First-principles data

Task: estimate the r²SCAN result for Zn2SnGeN4 [Pmn21] (at a temperature of 300 K).
Answer: frequency ω at which the normalized cumulative κL reaches 50% 65 cm^-1 and frequency ω at which the normalized cumulative κL reaches 90% 130 cm^-1

Q: What does r2SCAN+U give for ZnNiTiO4 [Imma] (at 300 K)?
A: The frequency ω at which the normalized cumulative κL reaches 50% is 65 cm^-1 and the frequency ω at which the normalized cumulative κL reaches 90% is 210 cm^-1.

Q: What does r²SCAN give for monoclinic Cu2SiS3 (at a temperature of 300 K)?
A: The frequency ω at which the normalized cumulative κL reaches 50% is 38 cm^-1 and the frequency ω at which the normalized cumulative κL reaches 90% is 64 cm^-1.

Q: What does r²SCAN give for Ruddlesden–Popper Sr3Ti2O7 [I4/mmm] (at 300 K)?
A: The frequency ω at which the normalized cumulative κL reaches 50% is 153 cm^-1 and the frequency ω at which the normalized cumulative κL reaches 90% is 368 cm^-1.

Task: estimate the r²SCAN result for CuBSeS [I212121] (at a temperature of 300 K).
Answer: frequency ω at which the normalized cumulative κL reaches 50% 48 cm^-1 and frequency ω at which the normalized cumulative κL reaches 90% 84 cm^-1

Q: What does r²SCAN give for disodium disilicate [P21/c] (at a temperature of 600 K)?
A: The frequency ω at which the normalized cumulative κL reaches 50% is 73 cm^-1 and the frequency ω at which the normalized cumulative κL reaches 90% is 614 cm^-1.

Q: What does r2SCAN+U give for MnGaNbO6 [P42nm] (at 300 K)?
A: The frequency ω at which the normalized cumulative κL reaches 50% is 90 cm^-1 and the frequency ω at which the normalized cumulative κL reaches 90% is 239 cm^-1.

Q: What does r²SCAN give for Ag2InGaS4 [I-4] (at 300 K)?
A: The frequency ω at which the normalized cumulative κL reaches 50% is 27 cm^-1 and the frequency ω at which the normalized cumulative κL reaches 90% is 92 cm^-1.

Q: What does r2SCAN+U give for MgMnInO4 [P4122] (at a temperature of 600 K)?
A: The frequency ω at which the normalized cumulative κL reaches 50% is 65 cm^-1 and the frequency ω at which the normalized cumulative κL reaches 90% is 179 cm^-1.

Task: estimate the r²SCAN result for FeB-type MnB [Pnma] (at 300 K).
Answer: frequency ω at which the normalized cumulative κL reaches 50% 157 cm^-1 and frequency ω at which the normalized cumulative κL reaches 90% 236 cm^-1

Task: estimate the r²SCAN result for half-Heusler yttrium platinum antimonide (at a temperature of 600 K).
Answer: frequency ω at which the normalized cumulative κL reaches 50% 43 cm^-1 and frequency ω at which the normalized cumulative κL reaches 90% 126 cm^-1

Q: What does r²SCAN give for monoclinic aluminum orthoniobate (at a temperature of 600 K)?
A: The frequency ω at which the normalized cumulative κL reaches 50% is 81 cm^-1 and the frequency ω at which the normalized cumulative κL reaches 90% is 288 cm^-1.

Q: What does r2SCAN+rVV10 give for Ba2ZnGeO [P21/m] (at a temperature of 300 K)?
A: The frequency ω at which the normalized cumulative κL reaches 50% is 35 cm^-1 and the frequency ω at which the normalized cumulative κL reaches 90% is 90 cm^-1.

Task: estimate the r2SCAN+rVV10 result for rock-salt strontium polonide (at a temperature of 600 K).
Answer: frequency ω at which the normalized cumulative κL reaches 50% 43 cm^-1 and frequency ω at which the normalized cumulative κL reaches 90% 65 cm^-1

Task: estimate the r²SCAN result for CaPtO3 [Pnma] (at a temperature of 300 K).
Answer: frequency ω at which the normalized cumulative κL reaches 50% 69 cm^-1 and frequency ω at which the normalized cumulative κL reaches 90% 212 cm^-1

Task: estimate the r2SCAN+U result for rhodochrosite (manganous carbonate) [R-3c] (at a temperature of 600 K).
Answer: frequency ω at which the normalized cumulative κL reaches 50% 95 cm^-1 and frequency ω at which the normalized cumulative κL reaches 90% 226 cm^-1